Simulation summary

With r²SCAN, we obtain for Mg<sub>4</sub>Pd<sub>3</sub>In<sub>8</sub> [P-4m2, tetragonal] a width of hyperbolic range of 0.00 eV and a mean interband ε2 from 800 to 2500 nm of 67.